With PBEsol, Reuss's bound at 300 K, we obtain for NiSi2AsP2 (Imm2) a Reuss-averaged bulk modulus at room temperature (PBEsol) of 102.1 GPa.
With DFT-LDA, we obtain for K2Te (Fm-3m) (+2% biaxial strain in the (001) plane) (remark: doubtful) a harmonic mean of the directional hole effective masses of 2.237 m0.